Compound; Space group; System; Functional; Remark; Result
Ga3Ge2Mg3Pt; P-62m; -; r2SCAN; -; density of states within about 0.2 eV of the Fermi level 0.168 states/eV per atom
ScNb2Ru3; P4/mmm; -; rev-vdW-DF2; doubtful; density of states within about 0.2 eV of the Fermi level 0.744 states/eV per atom
Mo2FeB2; P4/mbm; +2.4% biaxial strain in the (110) plane; r²SCAN+rVV10; -; "density of states within about 0.2 eV of the Fermi level 0.483 states/eV per atom; spin polarisation near the Fermi level 11.24 %; largest spin moment on one atom 2.310 μB; energy relative to the unstrained cell 21.39 meV/atom; mean in-plane stress, positive in tension 13.27 GPa"
AgCu5Ru2; P3m1; -; vdW-DF-cx; -; density of states within about 0.2 eV of the Fermi level 0.809 states/eV per atom
AsPdSr; P6_3/mmc; (11-20) face, slab thickness = 4.2 Å; PBEsol; -; density of states within about 0.2 eV of the Fermi level 1.144 states/eV per atom
Nb6SiW; Pm-3; -; r2SCAN; -; "density of states within about 0.2 eV of the Fermi level 0.668 states/eV per atom; shear modulus (Hill average) 80.18 GPa; Young's modulus (Hill average) 211.8 GPa; elastic constant C11 329.7 GPa; elastic constant C12 130.1 GPa; elastic constant C44 69.22 GPa"
barium digermanide (BaGe2); P6/mmm; at the lattice parameters of BaSi2; PBEsol; -; "density of states within about 0.2 eV of the Fermi level 0.553 states/eV per atom; mean Fermi velocity 5.753 10⁵ m/s"
MgIn2Ga; I-4m2; (110) surface, 6.6 Å film; PBEsol; -; density of states within about 0.2 eV of the Fermi level 0.482 states/eV per atom